We ran PBE on intermetallic Lu2Mn3Fe (space group C2/m) and found that its magnetic moment per formula unit is 3.17 μB. We ran r2SCAN on Hf3ZnC2 (hafnium zinc carbide) (space group P6_3/mmc) (remark: the magnetic order is undecided) and found that its magnetic moment per formula unit is 0.5 μB. When intermetallic Cu2Co2In3Sn (space group Pmm2) is calculated with r2SCAN (remark: another spin order may be lower), the magnetic moment per formula unit is 2.71 μB. When intermetallic TiRh (space group P4/mmm) is calculated with r2SCAN+rVV10 (remark: the magnetic order is undecided), the magnetic moment per formula unit is 0.00 μB. We ran r2SCAN on Tm2Tc2O7 (thulium technetium oxide) (space group Fd-3m) (remark: 4f moments left out) and found that its magnetic moment per formula unit is 0.00 μB. We ran r2SCAN+D3 on Nb2CS2 (space group R-3m) and found that its magnetic moment per formula unit is 0.00 μB. When Ge2Te3 (space group P-31m) is calculated with r2SCAN+rVV10, the magnetic moment per formula unit is 0.00 μB. We ran r2SCAN on Mo3As (molybdenum arsenide) (space group Pm-3n) and found that its magnetic moment per formula unit is 0.00 μB. We ran r2SCAN+rVV10 on Mg5O4(OH)2 (space group P-3m1) and found that its magnetic moment per formula unit is 0.00 μB. We ran r2SCAN+rVV10 on CaHf3N4 (space group R-3m) and found that its magnetic moment per formula unit is 0.00 μB. When K2VFCl4 (space group P4/mmm) is calculated with PBEsol (remark: other calculations of this phase find no net moment), the magnetic moment per formula unit is 2.0 μB. We ran r2SCAN+rVV10 on HgGa2Si4Se2 (space group P6_3/mmc) and found that its magnetic moment per formula unit is 0.00 μB. When CaNd2Te8Se2 (space group P-4m2) is calculated with vdW-DF3-opt2 (remark: 4f moments left out), the magnetic moment per formula unit is 0.00 μB. When AgCrSSe (space group R3m) is calculated with LDA (remark: another spin order may be lower), the magnetic moment per formula unit is 3.0 μB. We ran r2SCAN on CsCl-type PuRu and found that its magnetic moment per formula unit is 4.3 μB. We ran AM05 on Li2FeCoO4 (lithium iron cobalt oxide) (space group R-3m) (remark: doubtful: the cells may be in different spin or electronic states, so their differences needn't come from the stated change) and found that its magnetic moment per formula unit is 1.00 μB. When ScAg2In4 (space group I4/mmm) is calculated with r2SCAN, the magnetic moment per formula unit is 0.00 μB. We ran optB86b-vdW on HgGa2Te2Cl4 (space group P2/m) and found that its magnetic moment per formula unit is 0.00 μB. We ran vdW-DF-C09 on intermetallic Hf2Mn4Al3 (space group P-3m1) (remark: another spin order may be lower) and found that its magnetic moment per formula unit is 2.90 μB. We ran r2SCAN on Ta2ReAu (space group P4/mmm) and found that its magnetic moment per formula unit is 0.00 μB. When In5AsP4 (space group Cmc2_1) is calculated with r2SCAN+rVV10, the magnetic moment per formula unit is 0.00 μB. When CuGaGeS4 (space group I-4) is calculated with r2SCAN, the magnetic moment per formula unit is 0.00 μB. When Sr4RuO6 (space group R-3c) is calculated with r2SCANh, the magnetic moment per formula unit is 0.00 μB. When Mn3CoNi2Sb3 (manganese cobalt nickel antimonide) (space group P3m1) is calculated with r2SCAN, the magnetic moment per formula unit is 11.24 μB. When Al(SeO3)Br·6H2O (space group R3) is calculated with r2SCAN, the magnetic moment per formula unit is 0.00 μB. When Ca3Ag3GeP2 (space group P-62m) is calculated with r2SCAN, the magnetic moment per formula unit is 0.00 μB. When Cr2NiP (space group I-4) is calculated with PBE, the magnetic moment per formula unit is 0.00 μB. We ran r2SCAN on FeCo4Ga5 (space group P4/mmm) and found that its magnetic moment per formula unit is 0.03 μB. We ran r2SCAN+rVV10 on Ba3SnO (barium tin oxide) (space group Imma) and found that its magnetic moment per formula unit is 0.00 μB. When Tl4Y3NpTe8 (thallium yttrium neptunium telluride) (space group R-3m) is calculated with r2SCAN+rVV10, the magnetic moment per formula unit is 0.00 μB. When Ba5(BO3)3Cl (space group C222_1) is calculated with r2SCAN, the magnetic moment per formula unit is 0.00 μB. When Cs3K(TeO3)2 (space group P321) is calculated with r2SCAN+rVV10, the magnetic moment per formula unit is 0.00 μB.